Formula, Symmetry, Functional, Remark, Surface energy [J/m²]
Ba₆AsH₆I₃(0001) surface, R3̄m, DFT-r2SCAN, may be polar, 0.84